DFT-r2SCAN run on MgCdS2 [P4/mmm] finished: unit cell volume = 76.56 Å³, number of formula units Z = 1, volume per atom = 19.14 Å³
DFT-r2SCAN run on Cu2KNa2Ni4Sn6Zr5 [P3m1] finished: unit cell volume = 470.6 Å³, number of formula units Z = 1, volume per atom = 23.53 Å³
DFT-r2SCAN run on IrMg3Y3Zn2 [P-62m] finished: unit cell volume = 200.0 Å³, number of atoms in the cell = 9, volume per atom = 22.22 Å³
DFT-r2SCAN run on Cd2MgO3 [P3m1] finished: unit cell volume = 177.8 Å³, number of atoms in the cell = 12
mBEEF run on Ca2GaO6Sb [I4/m] finished: unit cell volume (Z = 2) = 233.5 Å³, volume per atom = 11.68 Å³
DFT-r2SCAN run on O5ReTl2 [P3] finished: unit cell volume (16 atoms) = 309.8 Å³, volume per atom = 19.36 Å³
DFT-PBEsol run on CdO2Zn [Cmmm] finished: unit cell volume = 231.1 Å³, number of formula units Z = 4, volume per atom = 14.44 Å³
PET-MAD-S 1.6 (machine-learned potential) run on HfO4Si [P6_3mc] finished: unit cell volume = 274.8 Å³, number of formula units Z = 2